According to r2SCAN+rVV10 with HSE06 band edges, the cubic CaO(100)/cubic Rb2Se(111) interface has a valence band offset of CaO with respect to Rb2Se of -0.946 eV and a conduction band offset of CaO with respect to Rb2Se of 1.73 eV.
According to r2SCAN+rVV10 with HSE06 band edges, the chalcopyrite MgGeP2(110)/tetragonal CdSiAs2(110) interface, fit 2 (remark: this method missed its lab check) has a valence band offset of MgGeP2 with respect to CdSiAs2 of -0.51 eV and a conduction band offset of MgGeP2 with respect to CdSiAs2 of 0.12 eV.
According to r2SCAN+rVV10 with HSE06 band edges, the cubic BaSe(100)/orthorhombic PtF4(010) interface, fit 3 has a valence band offset of BaSe with respect to PtF4 of 1.88 eV and a conduction band offset of BaSe with respect to PtF4 of 1.25 eV.
At the r2SCAN+rVV10 with HSE06 band edges level, the tetragonal Ba4As2O(001)/monoclinic BiVO4(010) interface shows a valence band offset of Ba4As2O with respect to BiVO4 of 2.55 eV.
At the r2SCAN+rVV10 with HSE06 band edges level, the rock-salt NiO(100)/monoclinic V2Se9(110) interface shows a valence band offset of NiO with respect to V2Se9 of -0.93 eV and a conduction band offset of NiO with respect to V2Se9 of 2.16 eV.
At the r2SCAN+rVV10 with HSE06 band edges level, P-3m1 Mg3Sb2(10-11) on I-42d CdSnP2(110) shows a valence band offset of Mg3Sb2 with respect to CdSnP2 of 0.61 eV and a conduction band offset of Mg3Sb2 with respect to CdSnP2 of -0.07 eV.
At the r2SCAN+rVV10 with HSE06 band edges level, F-43m ZnSe(100) on Fm-3m KH(100) shows a valence band offset of ZnSe with respect to KH of 1.16 eV and a conduction band offset of ZnSe with respect to KH of -1.00 eV.
At the r2SCAN+rVV10 with HSE06 band edges level, the rhombohedral RbHoSe2(10-14)/rhombohedral Al2O3(0001) interface (remark: 4f levels left out) shows a valence band offset of RbHoSe2 with respect to Al2O3 of 2.51 eV and a conduction band offset of RbHoSe2 with respect to Al2O3 of -3.12 eV.
According to r2SCAN+rVV10 with HSE06 band edges, the rock-salt KF(100)/cubic RbF(100) interface has a valence band offset of KF with respect to RbF of -0.468 eV and a conduction band offset of KF with respect to RbF of 0.190 eV.
According to HSE06 hybrid DFT, the cubic CuI(110)/tetragonal InGaAs2(112) [zincblende (110)] interface, fit 2 (remark: not checked against measurements) has a valence band offset of CuI with respect to InGaAs2 of -0.24 eV and a conduction band offset of CuI with respect to InGaAs2 of 1.72 eV.
According to r2SCAN+rVV10 with HSE06 band edges, the rhombohedral KLaO2(0001)/trigonal MgBr2(0001) interface has a valence band offset of KLaO2 with respect to MgBr2 of 4.75 eV and a conduction band offset of KLaO2 with respect to MgBr2 of 4.42 eV.
According to r2SCAN+rVV10 with dielectric-dependent hybrid r2SCAN band edges, F-43m GaP(110) on F-43m CuBr(110) (remark: not checked against measurements) has a valence band offset of GaP with respect to CuBr of 0.28 eV and a conduction band offset of GaP with respect to CuBr of -0.09 eV.
According to r2SCAN+rVV10 with HSE06 band edges, the cubic CuI(110)/cubic CdS(110) interface has a valence band offset of CuI with respect to CdS of 1.17 eV and a conduction band offset of CuI with respect to CdS of 1.61 eV.
According to r2SCAN+rVV10 with HSE06 band edges, the rhombohedral BaTiF6(11-20)/cubic YN(100) interface has a valence band offset of BaTiF6 with respect to YN of -5.89 eV and a conduction band offset of BaTiF6 with respect to YN of -0.31 eV.
According to r2SCAN+rVV10 with HSE06 band edges, the rhombohedral LaAlO3(0001)/tetragonal MgF2(101) interface has a valence band offset of LaAlO3 with respect to MgF2 of 2.89 eV and a conduction band offset of LaAlO3 with respect to MgF2 of -1.50 eV.
According to r2SCAN+rVV10 with HSE06 band edges, the orthorhombic MgGeN2(010)/cubic GaAs(110) interface has a valence band offset of MgGeN2 with respect to GaAs of -1.91 eV and a conduction band offset of MgGeN2 with respect to GaAs of 0.945 eV.
At the r2SCAN+rVV10 with HSE06 band edges level, the layered antiperovskite Na4OI2(001)/cubic FeSi(100) interface shows a valence band offset of Na4OI2 with respect to FeSi of -1.30 eV and a conduction band offset of Na4OI2 with respect to FeSi of 0.97 eV.
At the r2SCAN+rVV10 with HSE06 band edges level, the layered LiNbO2(0001)/hexagonal WSe2(0001) interface shows a valence band offset of LiNbO2 with respect to WSe2 of 1.06 eV and a conduction band offset of LiNbO2 with respect to WSe2 of 2.00 eV.
According to r2SCAN+rVV10 with HSE06 band edges, Fm-3m Li2O(111) on R-3m Ba3V2O8(0001) has a valence band offset of Li2O with respect to Ba3V2O8 of 1.72 eV and a conduction band offset of Li2O with respect to Ba3V2O8 of 3.04 eV.
At the r2SCAN+rVV10 with HSE06 band edges level, the cubic Ge(100)/orthorhombic MgB7(010) interface shows a valence band offset of Ge with respect to MgB7 of 0.984 eV and a conduction band offset of Ge with respect to MgB7 of -0.498 eV.
At the r2SCAN+rVV10 with HSE06 band edges level, Fm-3m BaO(100) on I-42d CuAlS2(110) shows a valence band offset of BaO with respect to CuAlS2 of -0.508 eV and a conduction band offset of BaO with respect to CuAlS2 of -0.417 eV.
At the r2SCAN+rVV10 with HSE06 band edges level, I4/mmm XeF2(110) on P63/mmc WSe2(0001) shows a valence band offset of XeF2 with respect to WSe2 of -2.90 eV and a conduction band offset of XeF2 with respect to WSe2 of -0.433 eV.
At the r2SCAN+rVV10 with HSE06 band edges level, the cation-ordered rock-salt Li3NbO4(100)/cubic CaS(100) interface shows a valence band offset of Li3NbO4 with respect to CaS of -2.05 eV and a conduction band offset of Li3NbO4 with respect to CaS of 0.04 eV.
At the r2SCAN+rVV10 with HSE06 band edges level, the tetragonal WO3(001)/tetragonal CaO2(001) interface shows a valence band offset of WO3 with respect to CaO2 of -1.13 eV and a conduction band offset of WO3 with respect to CaO2 of -4.57 eV.
At the r2SCAN+rVV10 with HSE06 band edges level, the monoclinic Ta2O5(100)/cubic Cu3VS4(110) interface shows a valence band offset of Ta2O5 with respect to Cu3VS4 of -3.64 eV and a conduction band offset of Ta2O5 with respect to Cu3VS4 of -0.96 eV.
At the r2SCAN+rVV10 with HSE06 band edges level, I-42d AgInSe2(103) on I-42d AgGaTe2(103), fit 3 (remark: not checked against measurements) shows a valence band offset of AgInSe2 with respect to AgGaTe2 of -0.49 eV and a conduction band offset of AgInSe2 with respect to AgGaTe2 of -0.67 eV.
At the r2SCAN+rVV10 with HSE06 band edges level, the tetragonal InGaP2(100) [zincblende (110)]/monoclinic BaTi2O5(10-1) interface shows a valence band offset of InGaP2 with respect to BaTi2O5 of 2.43 eV and a conduction band offset of InGaP2 with respect to BaTi2O5 of 0.64 eV.
At the r2SCAN+rVV10 with HSE06 band edges level, the rhombohedral AgScO2(0001)/cubic ZnSe(110) interface shows a valence band offset of AgScO2 with respect to ZnSe of -0.84 eV and a conduction band offset of AgScO2 with respect to ZnSe of 0.34 eV.
According to r2SCAN+rVV10 with HSE06 band edges, the α-SrBr2(110)/tetragonal CuInSe2(101) interface has a valence band offset of SrBr2 with respect to CuInSe2 of -2.29 eV and a conduction band offset of SrBr2 with respect to CuInSe2 of 2.48 eV.
According to r2SCAN+rVV10 with HSE06 band edges, the cubic GeTe(100)/tetragonal Cu2HgSiTe4(001) interface has a valence band offset of GeTe with respect to Cu2HgSiTe4 of 0.315 eV and a conduction band offset of GeTe with respect to Cu2HgSiTe4 of -0.0973 eV.
At the r2SCAN+rVV10 with HSE06 band edges level, the tetragonal ZrO2(001)/orthorhombic BaTiO3(100) interface shows a valence band offset of ZrO2 with respect to BaTiO3 of -0.896 eV and a conduction band offset of ZrO2 with respect to BaTiO3 of 1.28 eV.
At the r2SCAN+rVV10 with HSE06 band edges level, P-4m2 AlGaAs2(100) [zincblende (110)] on I-42d ZnGeAs2(110) (remark: not checked against measurements) shows a valence band offset of AlGaAs2 with respect to ZnGeAs2 of -0.37 eV and a conduction band offset of AlGaAs2 with respect to ZnGeAs2 of 0.36 eV.